Calculated properties

[r2SCAN] wurtzite-derived zinc titanium nitride: total magnetic moment per formula unit = 0.00 μB
[r²SCAN+U] Mn3TeO8 [#1]: total magnetic moment = 0.00 μB/formula unit
[r2SCAN] Zn3CoN [P4/mmm] (remark: another spin order may be lower): magnetic moment = 0.86 μB per formula unit
[r2SCAN] ZnSc3GaAl2O10 [#14]: magnetic moment = 0.00 μB/formula unit
[r2SCAN] NiCu7 [#225]: magnetic moment = 0.00 μB per formula unit
[r²SCAN+D4] antimony(V) chloride (SbCl5) [#15]: total spin moment per formula unit = 0.00 μB
[r2SCAN] SnGeO4 [#82]: total magnetic moment = 0.00 μB/formula unit
[r2SCAN] Ni3In [P63/mmc]: magnetic moment per formula unit = 0.00 μB
[r²SCAN+U] AlVO(BO3) [#14]: total magnetic moment = 0.00 μB/formula unit
[r2SCAN] Sr3Lu2O6 [#167]: total spin moment per formula unit = 0.00 μB
[r2SCAN] SrCu2Se2 [#164]: net magnetic moment = 0.00 μB per formula unit
[r2SCAN] ZnAlPS [#9]: net magnetic moment = 0.00 μB per formula unit
[optB86b-vdW] LiNb2S4 [#166]: magnetic moment = 0.00 μB/formula unit
[vdW-DF-cx+SOC] Fe4Pd4Pt5 [I4/m] (remark: another spin order may be lower): magnetic moment = 14.88 μB per formula unit
[r²SCAN+rVV10] Pb5HfO8 [P21212]: total spin moment = 0.00 μB per formula unit
[vdW-DF-cx] Ag3AuBr4 [P-42m]: magnetic moment = 0.00 μB/formula unit
[r2SCAN] indium(III) phosphate (InPO4) [#62]: magnetic moment per formula unit = 0.00 μB
[r2SCAN] cubic double perovskite Ba2ZnReO6: total magnetic moment = 1.0 μB/formula unit
[r2SCAN] PtCu2 [Pmmm]: net moment = 0.00 μB/formula unit
[MVS] CuCr5Se8 [#216]: net moment = 15.00 μB/formula unit
[PBE] Ru4SiPd [#187] (remark: doubtful; another spin order may be lower): magnetic moment = 2.20 μB/formula unit
[r²SCAN+U] NiCoO3 [#148]: magnetic moment = 1.0 μB per formula unit
[PBE] quadruple perovskite calcium copper ruthenate: total magnetic moment per formula unit = 4.15 μB
[r2SCAN] K3NaZnP14 [#1]: total spin moment = 0.00 μB/formula unit
[mBEEF] In2VFCl4 [#123] (remark: another spin order may be lower): magnetic moment = 2.0 μB per formula unit
[r²SCAN+rVV10] CdZnSn2N4 [#31]: net moment per formula unit = 0.00 μB
[r2SCAN] CsCu3Te3 [Pm-3n]: total spin moment = 0.00 μB per formula unit
[r²SCAN+U] AgCu2F6 [#12]: magnetic moment = 0.00 μB/formula unit
[BEEF-vdW] ErAu4 [I4/m] (remark: other calculations of this phase find no net moment): magnetic moment = 2.57 μB/formula unit
[r2SCAN] Co2Ni3Al4 [#139] (remark: the magnetic order is undecided): total magnetic moment = 3.1 μB/formula unit
[rSCAN] caesium hexafluoroosmate(V) (CsOsF6) [#166] (remark: other calculations of this phase find no net moment): net moment per formula unit = 3.00 μB
[r2SCAN] LiBa4Pu3O12 [#12]: magnetic moment = 3.0 μB/formula unit